Calculations on AuCu14Mn (space group Amm2) with r2SCAN yield a DOS at the Fermi level (SOC included) of 0.29 per eV per atom.
With r2SCAN, we obtain for Tl2Pt3 (space group P63/mmc) a DOS at the Fermi level (SOC included) of 0.10 per eV per atom.
With r2SCAN, we obtain for GaRu5Ta4 (space group P4/mmm) a DOS at the Fermi level (SOC included) of 0.62 per eV per atom.
With r2SCAN, we obtain for OsMo2B2 (space group Pnnm) a DOS at the Fermi level (SOC included) of 0.57 per eV per atom.
With r2SCAN, we obtain for InHf2N (space group P63/mmc) a DOS at the Fermi level (SOC included) of 0.36 per eV per atom.
Calculations on VTaB (space group Pnma) with r2SCAN yield a DOS at the Fermi level (SOC included) of 0.55 per eV per atom and a cohesive energy including spin-orbit coupling of 6.76 eV per atom.
Calculations on Ni3FeSn2P6O24 (space group R3) with r²SCAN+U yield a DOS at the Fermi level (SOC included) of 0.25 per eV per atom.
Calculations on La2AuN (space group Pnma) with r²SCAN+rVV10 yield a DOS at the Fermi level (SOC included) of 0.42 per eV per atom.